DFT results

With r2SCAN's bands with HSE06's correction to the gap (without spin-orbit coupling), we obtain for ilmenite-type LiNbO3 (#148) (temperature: 300, carriers: holes, doping: 19) a calculated band gap of the band structure used of 5.42 eV.